Simulation summary

compound	symmetry	theory	unit cell volume (hexagonal axes, 12 atoms) [Å³]
BaCaPdAu	R3m	r2SCAN	347.6